[r2SCAN+rVV10] CaAs in P-62m, temp. 600 K: phononic part of the thermal conductivity for heat flow along the crystallographic a axis = 2.8 W/m·K, lattice contribution to the b-axis thermal conductivity = 2.8 W/m·K, lattice part of the thermal conductivity along c = 2.7 W/m·K
[DFT-r2SCAN] CaGaP in Pnma, (101) surface: WF = 3.02 eV
[r2SCAN+rVV10] R-3m PdCoO2(01-12) deposited on C2/c V2Se9(110) (remark: this method failed a lab check: work of separation): work of separation per unit area = 0.95 J/m^2
[HSE06, on the structure from r2SCAN+U] LiNbO3-type MnTiO3: ε_∞ = 5.19
[DFT-r2SCAN] Cu2GaAlSe4 in I-4: magnetic moment = 0.00 Bohr magnetons per atom
[vdW-DF3-opt1] NbSnAs in P4/nmm: electronic DOS in a window of about ±0.2 eV centered on the Fermi energy = 0.378 states/eV per atom
[DFT-r2SCAN] Y8P3Se4S in R-3m, neutral interstitial P (P(i)), periodic cell with 32 atoms: electronic DOS in a window of about ±0.4 eV centered on the Fermi energy = 0.259 states/eV per atom
[DFT-r2SCAN] Nb4InC2Sb in P-6m2: Im ε_inter at ħω = 0.5 eV = 51, Im ε_inter at ħω = 0.75 eV = 57, Im ε_inter at ħω = 1 eV = 37, Im ε_inter at ħω = 1.25 eV = 29, Im ε_inter at ħω = 1.5 eV = 28, Im ε_inter at ħω = 2 eV = 21